DFT results

We ran r2SCAN on ZrRh6SiB3 (No. 187) and found that its net magnetic moment μ is 0.00 μ_B/atom.
When Ca2(CO3)F2 (No. 40) is calculated with PBE, the net magnetic moment μ is 0.00 μ_B/atom.
We ran r2SCAN+rVV10 on KAlSi (No. 194) and found that its net magnetic moment μ is 0.00 μ_B/atom.
We ran r2SCAN+rVV10 on SrCu2SnSe4 (No. 40) and found that its net magnetic moment μ is 0.00 μ_B/atom.
When S2O3Cl3 (P-1) is calculated with r2SCAN+D4, the net magnetic moment μ is 0.00 μ_B/atom.
We ran r2SCAN on Mn2Co4GaTe (No. 123) and found that its net magnetic moment μ is 1.38 μ_B/atom.
When Ba2ReO4 (I4/mmm) is calculated with r2SCAN, the net magnetic moment μ is 0.00 μ_B/atom.
When Eu2Hf2O5S2 (No. 139) is calculated with r2SCAN (remark: the magnetic order is undecided), the net magnetic moment μ is 1.09 μ_B/atom.
When NaPrMn2O6 (No. 155) is calculated with HSE06 (remark: 4f moments left out), the net magnetic moment μ is 0.00 μ_B/atom.
When V2WO6 (No. 162) is calculated with r2SCAN, the net magnetic moment μ is 0.44 μ_B/atom.
When NaRa3Os2O9 (No. 164) is calculated with r2SCAN, the net magnetic moment μ is 0.00 μ_B/atom.
When Li6Ir2Sn (No. 191) is calculated with r2SCAN, the net magnetic moment μ is 0.00 μ_B/atom.
We ran r2SCAN+rVV10 on W2KrS4 (No. 187) and found that its net magnetic moment μ is 0.00 μ_B/atom.
We ran r2SCAN on LaFe2H7 (No. 51) and found that its net magnetic moment μ is 0.04 μ_B/atom.
We ran r2SCAN+rVV10 on ZrTe2I2 (No. 12) and found that its net magnetic moment μ is 0.00 μ_B/atom.
When CuZrI6 (No. 5) is calculated with r2SCAN+rVV10, the net magnetic moment μ is 0.00 μ_B/atom.
We ran r2SCAN on CaScSi (No. 139) and found that its net magnetic moment μ is 0.00 μ_B/atom.
When SrLaAl4 (P6/mmm) is calculated with r2SCAN, the net magnetic moment μ is 0.00 μ_B/atom.
We ran r2SCAN on rock-salt HfC (Fm-3m) and found that its net magnetic moment μ is 0.00 μ_B/atom.
When K3Pd2AuH7 (Pmmm) is calculated with r2SCAN+rVV10, the net magnetic moment μ is 0.00 μ_B/atom.
We ran r2SCAN+rVV10 on Ba3CN3 (No. 176) and found that its net magnetic moment μ is 0.00 μ_B/atom.
When La2InAl2Sn (No. 44) is calculated with r2SCAN, the net magnetic moment μ is 0.00 μ_B/atom.
When ScBr2F (No. 71) is calculated with r2SCAN+rVV10, the net magnetic moment μ is 0.00 μ_B/atom.
We ran r2SCAN+rVV10 on GdXeBr3 (No. 214) and found that its net magnetic moment μ is 0.00 μ_B/atom.
We ran PBE on NaBaPdH3 (No. 194) and found that its net magnetic moment μ is 0.00 μ_B/atom.
When RaBaPo2Te2 (C2) is calculated with r2SCAN+rVV10, the net magnetic moment μ is 0.00 μ_B/atom.
When Ga5As3Te3 (No. 1) is calculated with PBE, the net magnetic moment μ is 0.00 μ_B/atom.
When CsNaTe2 (No. 140) is calculated with r2SCAN+rVV10, the net magnetic moment μ is 0.00 μ_B/atom.
We ran PBEsol on LiZrP8 (No. 2) and found that its net magnetic moment μ is 0.00 μ_B/atom.
We ran r2SCAN+rVV10 on SrAuP (No. 194) and found that its net magnetic moment μ is 0.00 μ_B/atom.
We ran r2SCAN+rVV10 on rhombohedral perovskite LaGaO3 and found that its net magnetic moment μ is 0.00 μ_B/atom.
We ran r2SCAN on Y3In5 (No. 63) and found that its net magnetic moment μ is 0.00 μ_B/atom.